Simulation summary

Formula, Space group, Functional, Result
MgFeGe2O6, C2/c, r2SCAN+U, unit cell volume 446.0 Å³; number of atoms in the cell 40
SrCu₂F₈, I-4, r²SCAN, volume of the conventional unit cell 571.1 Å³; number of formula units Z 4
Sr₆Mn₂Mo₃O₁₈, P1, PBE+U, cell volume V 376.7 Å³; number of formula units Z 1; volume per atom 12.99 Å³
Mg₃V₂O₈, R-3m, HISS, "volume of the unit cell (hexagonal axes, Z = 3) 421.8 Å³"